DFT results

r²SCAN+rVV10 with the gap of HSE06, with independent particles gives Ga7Te10 (R32) a n_max at 1550 nm of 3.07.
r²SCAN with the gap of HSE06, with independent particles predicts that Ag2Zn2GeSiTe6 (P1) has a n_max at 1550 nm of 3.38.